DFT results

| Crystal | Space group | Case | Method | Remark | Total energy with respect to the Immm-ordered phase [meV per atom] |
|---|---|---|---|---|---|
| NaIn<sub>2</sub>Br<sub>3</sub> | #71 | Imm2 order | CAM-B3LYP | doubtful: it includes the strain energy of another functional's geometry | 0.081 |